## Rb3AgU2Se6 (space group C2/m)
r2SCAN+rVV10 results
electronic density of states at the Fermi level N(EF): 0.18 per eV per atom

## Mn₅Al₂SiB₂ (space group No. 127)
r2SCAN results
electronic density of states at the Fermi level N(EF): 0.42 per eV per atom

## Dy₂CoSi₂ (space group No. 12)
r2SCAN results
electronic density of states at the Fermi level N(EF): 0.48 per eV per atom

## Ba₄Ga₃Sn (space group No. 25)
r2SCAN results
electronic density of states at the Fermi level N(EF): 0.61 per eV per atom

## CrPt6Ag (space group P4/mmm)
r2SCAN results
electronic density of states at the Fermi level N(EF): 0.97 per eV per atom

## La₃Rh₉GeB₂ (space group No. 164)
r2SCAN results
electronic density of states at the Fermi level N(EF): 0.73 per eV per atom

## Bi3IrO7 (space group Cmcm)
r2SCAN results
electronic density of states at the Fermi level N(EF): 0.26 per eV per atom

## Mo₂CoPt (space group No. 47)
r2SCAN results
electronic density of states at the Fermi level N(EF): 0.47 per eV per atom

## Hf₂GeSb (space group No. 194)
r2SCAN results
electronic density of states at the Fermi level N(EF): 0.52 per eV per atom

## ScMo (space group No. 74)
r2SCAN results
electronic density of states at the Fermi level N(EF): 0.98 per eV per atom

## Ni₂ZrIn (space group No. 51)
r2SCAN results
electronic density of states at the Fermi level N(EF): 0.48 per eV per atom

## Nb₂MoCr (space group No. 123)
r2SCAN results
electronic density of states at the Fermi level N(EF): 0.79 per eV per atom